{"formula": "PdAuAgSn2 intermetallic", "sg": "P3m1", "xc": "HSE06", "density of states within about 0.2 eV of the Fermi energy [states/eV per atom]": 0.265}
{"formula": "Mn3FeCr2(PO4)6", "sg": "P1", "xc": "r2SCAN+U", "bulk modulus K [GPa]": 151}
{"formula": "SrPtAl intermetallic", "sg": "Pbcm", "xc": "r2SCAN", "reflection dip wavelength λ_dip [nm]": 690, "reflectivity at the dip [%]": 46}
{"formula": "Cs2I4O11", "sg": "P21/c", "case": "C on O's site, site 4e at 0.06 0.75 0.72, in equilibrium with the phases into which the crystal would decompose", "xc": "r2SCAN with HSE06 band edges", "defect formation energy at the valence band maximum (q = 0) [eV]": 4.64, "defect formation energy at the valence band maximum (q = -1) [eV]": 6.99, "defect formation energy at the valence band maximum (q = -2) [eV]": 10.06}
{"formula": "lanthanum scandium sulfide (LaScS3)", "sg": "Pnma", "xc": "r2SCAN", "bulk modulus K [GPa]": 78}
{"formula": "In6Ga2Bi intermetallic", "sg": "C2/m", "xc": "r2SCAN", "average partial charge on indium by Bader partitioning [e]": 0.13, "average partial charge on gallium by Bader partitioning [e]": -0.29, "average partial charge on bismuth by Bader partitioning [e]": -0.20}
{"formula": "zinc manganese oxide (Zn3Mn6O16)", "sg": "P21", "xc": "r2SCAN+U", "average volume per atom [Å³ per atom]": 10.9}
{"formula": "hafnium tin platinum selenide (HfSnPtSe6)", "sg": "Cm", "case": "freestanding sheet, 1 layer", "xc": "r2SCAN+D3(BJ)", "valence band maximum below the vacuum level [eV]": 5.93}